With DFT-r2SCAN, we obtain for hexagonal La2URu3 (P6_3/mmc, no. 194) a volume of the conventional unit cell (Z = 2) of 251.9 Å³.

Calculations on triclinic C18H12AuS12 (P-1, no. 2) with r2SCAN+rVV10 yield a volume of the conventional unit cell of 543.1 Å³ and a number of atoms in the cell of 43.

Calculations on orthorhombic CaZnAl (Imm2, no. 44) with DFT-r2SCAN yield a volume of the conventional unit cell of 259.0 Å³ and a number of atoms in the cell of 12.

With r2SCAN+rVV10, we obtain for rhombohedral LiLu2CuSe4 (R3m, no. 160) a volume of the conventional unit cell (hexagonal axes) of 527.5 Å³, a number of atoms in the cell of 24 and a volume per atom of 21.98 Å³.

With DFT-r2SCAN, we obtain for cubic Be6CdHgSe8 (F-43m, no. 216) a volume of the conventional unit cell (64 atoms) of 1280 Å³.

Calculations on tetragonal perovskite KNbO3 with WC yield a volume of the conventional unit cell of 63.94 Å³ and a number of formula units Z of 1.

Calculations on rhombohedral CaSc2FeO6 (R-3, no. 148) with DFT-r2SCAN yield a volume of the conventional unit cell (hexagonal axes, Z = 3) of 352.7 Å³.

Calculations on tetragonal Ir2Cu (I4/mcm, no. 140) with PET-OMAD-S (machine-learned potential) yield a volume of the conventional unit cell of 160.7 Å³ and a number of atoms in the cell of 12.

With AM05, we obtain for VIrGa (I4mm) a volume of the conventional unit cell (6 atoms) of 81.30 Å³.

With PET-OMat-S (machine-learned potential), we obtain for tetragonal SrCo2As2 (I4/mmm, no. 139) a volume of the conventional unit cell of 183.4 Å³, a number of formula units Z of 2 and a volume per atom of 18.34 Å³.

Calculations on rhombohedral Rb3Tl4InI8 (R-3m, no. 166) with r2SCAN+rVV10 yield a volume of the conventional unit cell (hexagonal axes) of 2132 Å³ and a number of formula units Z of 3.

Calculations on tetragonal Bi2AsN (P4/mmm, no. 123) with DFT-HSE06 yield a volume of the conventional unit cell of 87.29 Å³ and a number of formula units Z of 1.